First-principles data

formula & symmetry & theory & In 5s PDOS per atom integrated over occupied states & occupied In 5s band center relative to the Fermi level [eV] & In 5p PDOS per atom integrated over occupied states & occupied In 5p band center relative to the Fermi level [eV] & Ga 4s PDOS per atom integrated over occupied states & occupied Ga 4s band center relative to the Fermi level [eV] \\
\hline
hexagonal InGa3Sn3 & P63/m & DFT (r2SCAN) & 1.4 & -4.51 & 1.7 & -4.04 & 1.3 & -5.20 \\